{"formula": "Co2 O5 Sb2", "sg": "P2₁/c", "xc": "r²SCAN+U+rVV10", "cell volume (36 atoms) [Å³]": 525.6, "volume per atom [Å³]": 14.60}
{"formula": "In2PAs", "sg": "R3m", "xc": "PET-OMAD-S (machine-learned potential)", "cell volume (hexagonal axes) [Å³]": 321.5, "number of formula units Z": 3, "volume per atom [Å³]": 26.79}
{"formula": "Cu2 Hg1 Si1 Te4", "sg": "I4̄", "xc": "r²SCAN+rVV10", "cell volume [Å³]": 442.1, "number of atoms in the cell": 16, "volume per atom [Å³]": 27.63}
{"formula": "Eu1 Se1 Sn1 Te1", "sg": "I4̄m2", "xc": "MACE-MPA-0 (machine-learned potential)", "cell volume [Å³]": 504.9, "number of formula units Z": 4}